[r2SCAN+SOC] monoclinic Na5P3O10 in #15, n-type carriers: Seebeck coefficient at 900 K and a carrier concentration of 1e+18 cm⁻³ = -550 uV/K, Seebeck coefficient at 900 K and a carrier concentration of 1e+19 cm⁻³ = -353 uV/K, Seebeck coefficient at 900 K and a carrier concentration of 1e+20 cm⁻³ = -167 uV/K